Crystal & Space group & Theory & Shortest Bi–O bond length [angstrom] & Shortest Mg–O bond length [angstrom] & Shortest Ra–O bond length [angstrom] \\
\hline
trigonal Ra$_{3}$Bi$_{2}$MgO$_{9}$ & P$\bar{3}$m1, trigonal & r2SCAN & 2.07 & 2.14 & 2.99 \\